When L12 TiIr₃ is calculated with WC, the volume of the conventional unit cell (4 atoms) is 56.67 Å³.
When Nd1 Te3 Ti1 in Pnma is calculated with r2SCAN+rVV10, the volume of the conventional unit cell is 581.6 Å³ and the number of formula units Z is 4.